First-principles data

| Compound | Symmetry | Theory | Remark | Result |
|---|---|---|---|---|
| La5Mg8Sn8 | C2/m | r2SCAN | - | single-crystal elastic constant C44 43.9 GPa; single-crystal elastic constant C55 33.1 GPa; single-crystal elastic constant C66 35.1 GPa; single-crystal elastic constant C15 -11.4 GPa; single-crystal elastic constant C25 6.4 GPa; single-crystal elastic constant C35 -1.2 GPa |
| BaAg2CuV2O8 | P-1 | r2SCAN | - | single-crystal elastic constant C11 150 GPa; single-crystal elastic constant C12 66.3 GPa; single-crystal elastic constant C13 68.9 GPa; single-crystal elastic constant C22 97.4 GPa; single-crystal elastic constant C23 60.6 GPa; single-crystal elastic constant C33 108 GPa |
| In2VTe4 | P-3m1 | r2SCAN+rVV10 | - | single-crystal elastic constant C11 64.0 GPa; single-crystal elastic constant C12 23.3 GPa; single-crystal elastic constant C13 13.3 GPa; single-crystal elastic constant C33 43.3 GPa; single-crystal elastic constant C44 10.3 GPa; single-crystal elastic constant C14 0.1 GPa |
| SrBiGaO5 | C2/c | r2SCAN | elastically unstable | single-crystal elastic constant C11 145 GPa; single-crystal elastic constant C12 60.1 GPa; single-crystal elastic constant C13 54.3 GPa; single-crystal elastic constant C22 221 GPa; single-crystal elastic constant C23 70.3 GPa; single-crystal elastic constant C33 164 GPa |
| Nb5Zn | P4/mmm | r2SCAN | - | single-crystal elastic constant C11 233 GPa; single-crystal elastic constant C12 153 GPa; single-crystal elastic constant C13 123 GPa; single-crystal elastic constant C33 252 GPa; single-crystal elastic constant C44 25.5 GPa; single-crystal elastic constant C66 55.9 GPa |
| Mn4N3 | I4/mmm | r2SCAN | - | single-crystal elastic constant C11 266 GPa; single-crystal elastic constant C12 77.7 GPa; single-crystal elastic constant C13 63.8 GPa; single-crystal elastic constant C33 325 GPa; single-crystal elastic constant C44 94.2 GPa; single-crystal elastic constant C66 101 GPa |
| Cu3Nb2O8 | P-1 | r2SCAN | - | single-crystal elastic constant C11 245 GPa; single-crystal elastic constant C12 119 GPa; single-crystal elastic constant C13 103 GPa; single-crystal elastic constant C22 245 GPa; single-crystal elastic constant C23 81.2 GPa; single-crystal elastic constant C33 143 GPa |
| La2MnFeO6 | P-1 | r2SCAN+U | - | single-crystal elastic constant C45 -11.7 GPa; single-crystal elastic constant C46 1.5 GPa; single-crystal elastic constant C56 1.6 GPa |
| La2AuZn4Ga3 | P-4m2 | r2SCAN | - | single-crystal elastic constant C11 146 GPa; single-crystal elastic constant C12 33.4 GPa; single-crystal elastic constant C13 67.3 GPa; single-crystal elastic constant C33 126 GPa; single-crystal elastic constant C44 48.2 GPa; single-crystal elastic constant C66 38.9 GPa |
| CaCuAl3 | I4mm | r2SCAN | - | single-crystal elastic constant C11 133 GPa; single-crystal elastic constant C12 26.8 GPa; single-crystal elastic constant C13 58.7 GPa; single-crystal elastic constant C33 109 GPa; single-crystal elastic constant C44 48.8 GPa; single-crystal elastic constant C66 47.6 GPa |
| La2Rh2Bi | P4/mbm | r2SCAN | - | single-crystal elastic constant C11 110 GPa; single-crystal elastic constant C12 87.9 GPa; single-crystal elastic constant C13 69.9 GPa; single-crystal elastic constant C33 119 GPa; single-crystal elastic constant C44 26.0 GPa; single-crystal elastic constant C66 30.6 GPa |
| wurtzite GeSi | P63mc | r2SCAN | - | single-crystal elastic constant C11 180 GPa; single-crystal elastic constant C12 44.5 GPa; single-crystal elastic constant C13 26.5 GPa; single-crystal elastic constant C33 205 GPa; single-crystal elastic constant C44 50.9 GPa |
| Y3Bi2S | P-3m1 | r2SCAN+rVV10 | - | single-crystal elastic constant C11 119 GPa; single-crystal elastic constant C12 35.3 GPa; single-crystal elastic constant C13 52.4 GPa; single-crystal elastic constant C33 112 GPa; single-crystal elastic constant C44 61.0 GPa; single-crystal elastic constant C14 18.9 GPa |
| CuFe(PO4)2 | R3 | r2SCAN+U | - | single-crystal elastic constant C11 230 GPa; single-crystal elastic constant C12 113 GPa; single-crystal elastic constant C13 83.5 GPa; single-crystal elastic constant C33 188 GPa; single-crystal elastic constant C44 30.5 GPa; single-crystal elastic constant C14 3.7 GPa |
| ordered CuGa0.5Al0.5S2 | I-4 | r2SCAN | - | single-crystal elastic constant C16 0.3 GPa |
| Y2CdGe2 | P4/mbm | r2SCAN | - | single-crystal elastic constant C11 120 GPa; single-crystal elastic constant C12 56.4 GPa; single-crystal elastic constant C13 58.3 GPa; single-crystal elastic constant C33 139 GPa; single-crystal elastic constant C44 74.3 GPa; single-crystal elastic constant C66 60.3 GPa |